Calculated properties

Y₃Au₇Al₄ [#12] was studied in DFT-r2SCAN, where its average volume of yttrium atoms by Bader partitioning equals 15.6 Å³, its average volume of gold atoms by Bader partitioning equals 27.1 Å³ and its average volume of aluminum atoms by Bader partitioning equals 8.9 Å³. Within DFT-r2SCAN, ScHf₄N₅ [#87] is found to have an elastic constant C11 of 550 GPa, an elastic constant C12 of 146 GPa, an elastic constant C13 of 116 GPa, an elastic constant C33 of 575 GPa, an elastic constant C44 of 150 GPa and an elastic constant C66 of 179 GPa. Within DFT-r2SCAN, NaCl-type NdN (remark: 4f levels left out) is found to have an energy above the convex hull of 0.0 meV/atom and a density ρ of 7.67 g/cm3. Experimentally, NdN (Fm-3m) has a density of 7.69 g/cm³ (cubic, theoretical density). Within r2SCAN+U, TiMoF6 [C2/m] is found to have a Ti 3d orbital occupancy per atom of 1.9, a Ti 3d-band center vs. VBM (occupied states) of -3.64 eV, a Mo 4d orbital occupancy per atom of 3.8, a Mo 4d-band center vs. VBM (occupied states) of -3.86 eV, a F 2p orbital occupancy per atom of 5.6 and a F 2p-band center vs. VBM (occupied states) of -5.96 eV. Within r2SCAN+rVV10, Pbcn V2C(010) on P63mc ZnO(10-10) (remark: this method failed a lab check: work of separation) is found to have a work of separation of 3.03 J/m2. Within r2SCAN with HSE06 band edges, Sn_In in Ag₂ScInO₄ [#164] (reservoirs: phases into which the host would decompose) is found to have a defect formation energy of the +1 charge state for EF at the valence band edge of -0.90 eV and a defect formation energy of the 0 charge state for EF at the valence band edge of 1.23 eV. Within DFT-r2SCAN, Rb₄SrPu₃O₁₂ [#229] is found to have an energy above the convex hull of 0.0 meV/atom, a cohesive energy Ec of 5.07 eV per atom, a density ρ of 6.86 g/cm3 and an E_form (SOC) of -2.704 eV per atom. Within GFN1-xTB (tight binding), Nb [Fddd] (at 3 GPa) is found to have a lowest ω_opt(Γ) (< 0 if imaginary) of 26.55 cm⁻¹.